Simulation summary

[r2SCAN+U with independent particles and HSE06's gap, where absorption reaches 1 per μm] Cr2O3 [R-3c], on the r2SCAN+U structure: theoretical optical gap E_opt = 4.57 eV; vs observed: band gap 3.5 eV (eskolaite)